DFT results

Q: What does G₀W₀@r²SCAN give for Cu₃GeSe₄ [I4̄2m]?
A: The lifetime of electrons at 2 eV by G0W0 is 6.3 fs, the inelastic mean free path of electrons at 2 eV by G0W0 is 1.6 nm, the inelastic mean free path of electrons at 5 eV by G0W0 is 1.4 nm, the lifetime of holes at 2 eV by G0W0 is 1.5 fs and the inelastic mean free path of holes at 2 eV by G0W0 is 0.108 nm.

Q: What does G₀W₀@r²SCAN give for Cu₃ZnGa₃ [R3m] (start: r²SCAN)?
A: The lifetime of electrons at 2 eV by G0W0 is 15.4 fs, the inelastic mean free path of electrons at 2 eV by G0W0 is 15.7 nm, the lifetime of holes at 2 eV by G0W0 is 14.3 fs, the inelastic mean free path of holes at 2 eV by G0W0 is 10.5 nm and the inelastic mean free path of electrons at 5 eV by G0W0 is 4.0 nm.

Q: What does G₀W₀@r²SCAN give for V2CoNi [P4/mmm] (start: r²SCAN)?
A: The lifetime of electrons at 2 eV by G0W0 is 4.9 fs, the inelastic mean free path of electrons at 2 eV by G0W0 is 1.5 nm, the lifetime of holes at 2 eV by G0W0 is 4.4 fs, the inelastic mean free path of holes at 2 eV by G0W0 is 1.1 nm and the inelastic mean free path of electrons at 5 eV by G0W0 is 0.9 nm.

Task: estimate the G₀W₀@r²SCAN result for Mg₃TcN₄ [Pmn2₁].
Answer: lifetime of electrons at 2 eV by G0W0 1.2 fs, inelastic mean free path of electrons at 2 eV by G0W0 0.2 nm and inelastic mean free path of electrons at 5 eV by G0W0 0.47 nm